Calculated properties

Compound; Symmetry; Functional; Result
BiGa2O2(AsO4); C2/c; DFT-r2SCAN; "electrons per atom (filled shells, Bi 6s) 1.8; band centre from the valence band top (filled shells, Bi 6s) -8.18 eV; electrons per atom (filled shells, Bi 6p) 1.2; band centre from the valence band top (filled shells, Bi 6p) -3.88 eV; electrons per atom (filled shells, Ga 4s) 0.5; band centre from the valence band top (filled shells, Ga 4s) -6.22 eV"
Ca2PtGe2Si; Fmmm; DFT-r2SCAN; "electrons per atom (filled shells, Pt 5d) 9.2; band centre from the Fermi level (filled shells, Pt 5d) -3.44 eV; electrons per atom (filled shells, Ge 4s) 1.5; band centre from the Fermi level (filled shells, Ge 4s) -8.86 eV; electrons per atom (filled shells, Ge 4p) 3.3; band centre from the Fermi level (filled shells, Ge 4p) -2.97 eV"
Zr5AuIn4; P4/mmm; DFT-r2SCAN; "electrons per atom (filled shells, In 5p) 2.3; band centre from the Fermi level (filled shells, In 5p) -2.80 eV"
monoclinic Ac2MgIrO6; P21/c; DFT-r2SCAN; "electrons per atom (filled shells, O 2p) 4.9; band centre from the Fermi level (filled shells, O 2p) -3.94 eV"
monoclinic Cs2Rb2PtO4; C2/m; DFT-r2SCAN; "electrons per atom (filled shells, Cs 5p) 5.9; band centre from the valence band top (filled shells, Cs 5p) -8.75 eV; electrons per atom (filled shells, Rb 4p) 5.9; band centre from the valence band top (filled shells, Rb 4p) -11.51 eV; electrons per atom (filled shells, Pt 5d) 7.7; band centre from the valence band top (filled shells, Pt 5d) -4.19 eV"
monoclinic HgN2F2; C2/m; r2SCAN+rVV10; "electrons per atom (filled shells, Hg 5d) 9.9; band centre from the valence band top (filled shells, Hg 5d) -3.78 eV; electrons per atom (filled shells, N 2p) 3.0; band centre from the valence band top (filled shells, N 2p) -4.45 eV; electrons per atom (filled shells, F 2p) 5.7; band centre from the valence band top (filled shells, F 2p) -2.43 eV"
tetragonal Ca2NbNi3As4; P-4m2; DFT-r2SCAN; "electrons per atom (filled shells, Nb 4d) 4.6; band centre from the Fermi level (filled shells, Nb 4d) -2.53 eV; electrons per atom (filled shells, Ni 3d) 8.9; band centre from the Fermi level (filled shells, Ni 3d) -2.09 eV; electrons per atom (filled shells, As 4s) 1.7; band centre from the Fermi level (filled shells, As 4s) -11.86 eV"
rhombohedral Rb4La3PaTe8; R-3m; r2SCAN+rVV10; "electrons per atom (filled shells, Rb 4p) 6.0; band centre from the Fermi level (filled shells, Rb 4p) -12.72 eV; electrons per atom (filled shells, La 5d) 1.8; electrons per atom (filled shells, La 4f) 0.2; band centre from the Fermi level (filled shells, La 4f) -2.68 eV; electrons per atom (filled shells, Pa 6d) 2.2"